First-principles data

| Crystal | Space group | System | Method | Result |
|---|---|---|---|---|
| Sr2ZnBiP | P2_1/m, monoclinic | evaluated at temperature T = 600 K | r²SCAN+rVV10 | ω at 50% κ_ph accumulation 31 cm⁻¹; ω at 90% κ_ph accumulation 93 cm⁻¹ |
| Sc3AlO6 | R-3 | at 600 K | r²SCAN | ω at 50% κ_ph accumulation 102 cm⁻¹; ω at 90% κ_ph accumulation 254 cm⁻¹ |
| YIn3S6 | P2_1/m, monoclinic | evaluated at temperature T = 300 K | r²SCAN | ω at 50% κ_ph accumulation 38 cm⁻¹; ω at 90% κ_ph accumulation 118 cm⁻¹ |
| ordered GaAs0.75P0.25 | P-43m, cubic | evaluated at temperature T = 600 K | r²SCAN | ω at 50% κ_ph accumulation 52 cm⁻¹; ω at 90% κ_ph accumulation 116 cm⁻¹ |
| K2Te2O5 | P21/c | at 300 K | r²SCAN | ω at 50% κ_ph accumulation 35 cm⁻¹; ω at 90% κ_ph accumulation 137 cm⁻¹ |
| Sr6HfO8 | Fm-3m, cubic | evaluated at temperature T = 600 K | r²SCAN | ω at 50% κ_ph accumulation 51 cm⁻¹; ω at 90% κ_ph accumulation 154 cm⁻¹ |
| Ba4FeTaO8 | Cmmm, orthorhombic | evaluated at temperature T = 600 K | r²SCAN+U | ω at 50% κ_ph accumulation 52 cm⁻¹; ω at 90% κ_ph accumulation 242 cm⁻¹ |
| Nd2SiO4Se | Pbcm, orthorhombic | evaluated at temperature T = 300 K | r²SCAN | ω at 50% κ_ph accumulation 53 cm⁻¹; ω at 90% κ_ph accumulation 250 cm⁻¹ |
| Cu2HgIn2S5 | Cm, monoclinic | evaluated at temperature T = 300 K | r²SCAN | ω at 50% κ_ph accumulation 40 cm⁻¹; ω at 90% κ_ph accumulation 97 cm⁻¹ |
| Ni2Co(PO4)2 | P2_1, monoclinic | evaluated at temperature T = 600 K | r²SCAN+U | ω at 50% κ_ph accumulation 67 cm⁻¹; ω at 90% κ_ph accumulation 153 cm⁻¹ |
| Cd2P3Cl | C2/c, monoclinic | evaluated at temperature T = 300 K | r²SCAN | ω at 50% κ_ph accumulation 35 cm⁻¹; ω at 90% κ_ph accumulation 161 cm⁻¹ |
| BaBi2Al4O12 | I4/m, tetragonal | evaluated at temperature T = 600 K | r²SCAN | ω at 50% κ_ph accumulation 48 cm⁻¹; ω at 90% κ_ph accumulation 237 cm⁻¹ |
| Cu3(PO4)2 | P-1 | at 300 K | r²SCAN | ω at 50% κ_ph accumulation 68 cm⁻¹; ω at 90% κ_ph accumulation 208 cm⁻¹ |
| CaGaIrO6 | P-31c, trigonal | evaluated at temperature T = 300 K | r²SCAN | ω at 50% κ_ph accumulation 57 cm⁻¹; ω at 90% κ_ph accumulation 130 cm⁻¹ |
| UP2S7 | Fddd | at 600 K | r²SCAN+rVV10 | ω at 50% κ_ph accumulation 24 cm⁻¹; ω at 90% κ_ph accumulation 56 cm⁻¹ |
| La2SeSF2 | P4mm, tetragonal | evaluated at temperature T = 300 K | r²SCAN | ω at 50% κ_ph accumulation 59 cm⁻¹; ω at 90% κ_ph accumulation 142 cm⁻¹ |
| TiCr5Ga2 | P-4m2 | at 600 K | r²SCAN | ω at 50% κ_ph accumulation 111 cm⁻¹; ω at 90% κ_ph accumulation 206 cm⁻¹ |
| AgMgP2O7 | C2, monoclinic | evaluated at temperature T = 300 K | r²SCAN | ω at 50% κ_ph accumulation 78 cm⁻¹; ω at 90% κ_ph accumulation 245 cm⁻¹ |
| BiMg2FeO6 | R3, rhombohedral | evaluated at temperature T = 300 K | r²SCAN+U | ω at 50% κ_ph accumulation 59 cm⁻¹; ω at 90% κ_ph accumulation 110 cm⁻¹ |
| Mg3SeS2 | Immm, orthorhombic | evaluated at temperature T = 300 K | r²SCAN | ω at 50% κ_ph accumulation 66 cm⁻¹; ω at 90% κ_ph accumulation 194 cm⁻¹ |
| KAuSe2 | P4/mbm, tetragonal | evaluated at temperature T = 600 K | r²SCAN+rVV10 | ω at 50% κ_ph accumulation 48 cm⁻¹; ω at 90% κ_ph accumulation 82 cm⁻¹ |
| SnP2N4 | Cmm2, orthorhombic | evaluated at temperature T = 600 K | r²SCAN | ω at 50% κ_ph accumulation 54 cm⁻¹; ω at 90% κ_ph accumulation 225 cm⁻¹ |
| MnAlCr2Se6 | R3, rhombohedral | evaluated at temperature T = 600 K | r²SCAN | ω at 50% κ_ph accumulation 55 cm⁻¹; ω at 90% κ_ph accumulation 111 cm⁻¹ |
| Nd4Si3S12 | R3c, rhombohedral | evaluated at temperature T = 300 K | r²SCAN | ω at 50% κ_ph accumulation 42 cm⁻¹; ω at 90% κ_ph accumulation 132 cm⁻¹ |
| sodium rhenate(VII) (NaReO4) | I4_1/a, tetragonal | evaluated at temperature T = 300 K | r²SCAN | ω at 50% κ_ph accumulation 45 cm⁻¹ |
| lanthanum yttrium sulfide (LaYS3) | P2_1/m, monoclinic | evaluated at temperature T = 600 K | r²SCAN | ω at 50% κ_ph accumulation 48 cm⁻¹; ω at 90% κ_ph accumulation 136 cm⁻¹ |
| barium metatantalate (BaTa2O6) | P-31m, trigonal | evaluated at temperature T = 600 K | r²SCAN | ω at 50% κ_ph accumulation 60 cm⁻¹; ω at 90% κ_ph accumulation 243 cm⁻¹ |
| jeppeite (potassium hexatitanate) | C2/m, monoclinic | evaluated at temperature T = 300 K | r²SCAN | ω at 50% κ_ph accumulation 70 cm⁻¹; ω at 90% κ_ph accumulation 307 cm⁻¹ |
| scandium sesquitelluride (Sc2Te3) | C2/m, monoclinic | evaluated at temperature T = 600 K | r²SCAN+rVV10 | ω at 50% κ_ph accumulation 38 cm⁻¹; ω at 90% κ_ph accumulation 102 cm⁻¹ |
| Cd3ZnSe4 | P-43m | at 300 K | r²SCAN+rVV10 | ω at 50% κ_ph accumulation 27 cm⁻¹; ω at 90% κ_ph accumulation 64 cm⁻¹ |
| Ge2P2S6 | Pc | at 300 K | r²SCAN+rVV10 | ω at 50% κ_ph accumulation 29 cm⁻¹; ω at 90% κ_ph accumulation 71 cm⁻¹ |
| Mg2MnAsO6 | P1, triclinic | evaluated at temperature T = 300 K | r²SCAN+U | ω at 50% κ_ph accumulation 100 cm⁻¹; ω at 90% κ_ph accumulation 211 cm⁻¹ |